DFT (r2SCAN) run on Y₃Ni₈In (R3m) finished: conventional cell volume (hexagonal axes, 36 atoms) = 528.1 Å³